Calculated properties

Crystal & Symmetry & Method & Result \\
\hline
ordered Ba3.5Ca0.5Cd & P1 & PBEsol & volume of the conventional unit cell (10 atoms) 467.9 Å³; volume per atom 46.79 Å³ \\
Ca2BiTaO6 & P21/c & r²SCAN+rVV10 & volume of the conventional unit cell (20 atoms) 275.5 Å³ \\